DFT results

LiMnF3 [R3c] by r²SCAN+U → net magnetization μ_0M due to spin canting 3.6 mT